Compound; Symmetry; Theory; Result
NaTlAgCl3; P21/m; r2SCAN+rVV10; conduction-band effective mass 0.80 m_0
CrFe2AlC; P4/mmm; r²SCAN; "450 nm reflectance 40 %; 550 nm reflectance 43 %; 633 nm reflectance 50 %; 650 nm reflectance 51 %"